Tm2Si2O7 in C2/m was studied in HSE06 (remark: 4f levels left out), where its calculated least direct gap equals 6.63 eV.